DFT results

TlInF6 (R-3) by r2SCAN+rVV10 → unit cell volume (hexagonal axes) 346.6 Å³, number of formula units Z 3